| Compound | Symmetry | Functional | Result |
|---|---|---|---|
| MnPd₄Cu₂Te | R3̄m | r2SCAN | ΔE_hull 83 meV/atom; atomization energy per atom 3.96 eV atom⁻¹; electronic DOS g(E_F) 0.35 per eV per atom; γ_band 6.56 mJ/(mol K²); crystallographic density D_x 10 g/cm3; heat of formation with spin-orbit effects included -0.238 eV atom⁻¹ |
| Mn₃Rh₄Cu | Pmmm | r2SCAN | ΔE_hull 29 meV/atom; atomization energy per atom 4.71 eV atom⁻¹; electronic DOS g(E_F) 1.02 per eV per atom; γ_band 19.20 mJ/(mol K²); crystallographic density D_x 9.80 g/cm3 |
| SrSnSb | Cmcm | r²SCAN+rVV10 | ΔE_hull 118 meV/atom; atomization energy per atom 3.40 eV atom⁻¹; electronic DOS g(E_F) 0.60 per eV per atom; γ_band 4.26 mJ/(mol K²); crystallographic density D_x 5.34 g/cm3; heat of formation with spin-orbit effects included -0.667 eV atom⁻¹ |
| Ca₂PdIn₈ | P4/mmm | r2SCAN | ΔE_hull 19 meV/atom; atomization energy per atom 2.94 eV atom⁻¹; electronic DOS g(E_F) 0.39 per eV per atom; γ_band 10.2 mJ/(mol K²); crystallographic density D_x 6.83 g/cm3 |